First-principles data

Nd2NiRu (P21/m), (100) surface by r2SCAN (remark: on (100), S next to Nd and Ni, H to Ru) => energy of H2S's fragments side by side in r2SCAN -3.06 eV